At the r²SCAN+rVV10 level, Mg2PtAuSnSb (No. 160) shows an energy width ΔE of the transparent range above the lowest plasmon resonance of 0.00 eV, a width of the hyperbolic energy window of 0.00 eV, a chroma of 37, a lightness L* of 59, an a* of 37 and a CIELAB b* of -5.